Simulation summary

formula, space group, theory, remark, ratio of bulk modulus to shear modulus, longitudinal speed of sound [km s⁻¹], S-wave velocity V_S [km s⁻¹], v_m [km s⁻¹], T_D [K], minimum phonon thermal conductivity [W/m-K]
Y3Mg3CuAg2, P-62m, r²SCAN, "metallic, and in good metals electrons carry most of the heat", 2.82, 4.28, 2.10, 2.36, 248, 0.59